Formula  Space group  Theory  Result
Nd3SbTe2  Immm  r2SCAN+rVV10  cell volume (12 atoms) 383.3 Å³
SrPtSeO6  P312  DFT-r2SCAN  volume of the conventional unit cell (9 atoms) 119.7 Å³
trigonal B4Cd2Hf3  P-3m1  DFT-r2SCAN  cell volume V 123.6 Å³; number of formula units Z 1; volume per atom 13.73 Å³
InAl3P2SbAs  Amm2  GFN1-xTB (tight binding)  cell volume V 367.6 Å³; number of atoms in the cell 16
monoclinic C8H7ClN2  C2/c  r2SCAN+rVV10  cell volume 1526 Å³; number of atoms in the cell 144
trigonal Hg3S2Se  P3m1  PET-OMAD-S (machine-learned potential)  unit-cell volume (6 atoms) 158.7 Å³
orthorhombic Mg2O7Si2Sr  Cmcm  DFT-HSE06  unit cell volume 646.1 Å³; number of atoms in the cell 48; volume per atom 13.46 Å³
alpha-O2Pt  P-3m1  HSE06+D3  cell volume 33.90 Å³; number of atoms in the cell 3; volume per atom 11.30 Å³
orthorhombic Na2Nb4O11  Cmm2  DFT-r2SCAN  unit cell volume 884.7 Å³; number of formula units Z 4
cubic Cl2Hg3Te2  I2_13  r2SCAN+D3  unit cell volume (28 atoms) 816.5 Å³
SrRh5As2  Immm  DFT-r2SCAN  unit cell volume (16 atoms) 269.3 Å³
NaNbO3  P4mm  PET-OMat-S (machine-learned potential)  volume of the unit cell (5 atoms) 65.91 Å³